Calculated properties

NaScTe$_{2}$ (No. 164) / r2SCAN+rVV10 / magnetic moment: 0.00 μB/atom
K$_{6}$MgBr$_{2}$Cl$_{6}$ (No. 225) / DFT (r2SCAN) / magnetic moment: 0.00 μB/atom
iron dioxide (No. 46) / r2SCAN+U (remark: the magnetic order is undecided) / magnetic moment: 0.00 μB/atom
CaMnS$_{2}$O$_{8}$ (No. 12) / optB88-vdW / magnetic moment: 0.42 μB/atom
CrTe$_{2}$I (No. 12), 2D slab, 1L nanosheet / DFT-LDA / magnetic moment: 0.75 μB/atom
PrNiGe (No. 194) / PBEsol+SOC / magnetic moment: 0.55 μB/atom
Hf$_{3}$FeIr$_{2}$ (No. 123), using the Hf$_{3}$FeCo$_{2}$ cell parameters / MS0 (remark: doubtful) / magnetic moment: 0.19 μB/atom
FeNiP (No. 129) / DFT (r2SCAN) / magnetic moment: 0.39 μB/atom
Sr$_{3}$FeTc$_{2}$O$_{9}$ (No. 164) / r2SCAN+U / magnetic moment: 0.00 μB/atom
MgFe3Cr2V(PO4)6 (P1) / r2SCAN+U / magnetic moment: 0.08 μB/atom
Zr$_{3}$Fe$_{5}$Co$_{3}$Al (No. 160) / DFT (r2SCAN) / magnetic moment: 1.09 μB/atom
Ba6AgIn (I4/mmm) / DFT (r2SCAN) / magnetic moment: 0.00 μB/atom
Ti$_{6}$SnBi (No. 200) / DFT (r2SCAN) / magnetic moment: 0.77 μB/atom
BaB6O (P4/mmm) / DFT (r2SCAN) / magnetic moment: 0.00 μB/atom
Mn$_{5}$O$_{8}$ (No. 12) / hybrid DFT (HSE06) / magnetic moment: 0.00 μB/atom
Co$_{3}$Al$_{2}$Si (No. 164) / DFT (r2SCAN) / magnetic moment: 0.25 μB/atom
KZn4As3 (R-3m, rhombohedral) / r2SCAN+rVV10 / magnetic moment: 0.00 μB/atom
NiPS3 (C2/m), +3% uniaxial strain along [100] / r2SCAN+rVV10 / magnetic moment: 0.00 μB/atom
Hf4FeNi (I422) / DFT (r2SCAN) / magnetic moment: 0.00 μB/atom
inverse Heusler Fe$_{2}$CoAl / DFT (r2SCAN) / magnetic moment: 1.54 μB/atom
CaCo$_{6}$As$_{4}$ (No. 187) / DFT (r2SCAN) / magnetic moment: 0.00 μB/atom
TlLaMo$_{2}$O$_{8}$ (No. 82) / hybrid DFT (HSE06) / magnetic moment: 0.00 μB/atom
Ti2Co4GaGe (R-3m) / DFT (r2SCAN) / magnetic moment: 0.38 μB/atom
La$_{9}$Al$_{5}$S$_{21}$ (No. 146) / hybrid DFT (HSE06) / magnetic moment: 0.00 μB/atom